Simulation summary

Calculations on TaIrSi₂ (Pmc2₁, No. 26) with LDA yield a unit cell volume (Z = 2) of 112.8 Å³.

With r2SCAN, we obtain for ordered AlAs₀.₄Sb₀.₆ (R3̄m, No. 166) a unit cell volume (hexagonal axes, 30 atoms) of 639.0 Å³ and a volume per atom of 21.30 Å³.

With r2SCAN, we obtain for V₃C₈O₆ (P3̄1m, No. 162) a unit cell volume (17 atoms) of 175.8 Å³.

With r2SCAN, we obtain for K₂Zn₃O₄ (C2/c, No. 15) a unit cell volume (36 atoms) of 522.0 Å³.

Calculations on ZrSnS₂Se₂ (Pm, No. 6) with PBE+D3(BJ) yield a unit cell volume (Z = 1) of 143.4 Å³.

With PET-MAD-S 1.6+D3(BJ) (machine-learned potential), we obtain for HfZrBr7Cl (P1) a unit cell volume of 316.5 Å³ and a number of formula units Z of 1.

Calculations on ZrSn₂SiO₈ (Cmm2, No. 35) with r2SCAN yield a unit cell volume (24 atoms) of 267.7 Å³.

Calculations on LiAgH₂F₄ (P2/m, No. 10) with SevenNet-l3i5 (machine-learned potential) yield a unit cell volume (8 atoms) of 91.89 Å³.

Calculations on Rh2NiInB (P4/mmm) with PBEsol yield a unit cell volume of 64.81 Å³, a number of atoms in the cell of 5 and a volume per atom of 12.96 Å³.

Calculations on LiZn₂SbSe₄ (I4̄2m, No. 121) with SCAN+rVV10 yield a unit cell volume of 404.6 Å³, a number of atoms in the cell of 16 and a volume per atom of 25.29 Å³.

With PBE+D4, we obtain for beta-In₂Se₃ (R3̄m, No. 166) a unit cell volume (hexagonal axes, Z = 3) of 373.9 Å³ and a volume per atom of 24.93 Å³.

Calculations on Sr₄Ta₃NbO₁₄ (Amm2, No. 38) with r2SCAN yield a unit cell volume of 618.8 Å³ and a number of formula units Z of 2.